Calculated properties

DFT (PBE) run on β-NOTa finished: cell volume V (Z = 4) = 128.5 Å³
DFT (PBEsol) run on luzonite-type Ga₃InP₄ finished: conventional cell volume = 170.8 Å³, number of formula units Z = 1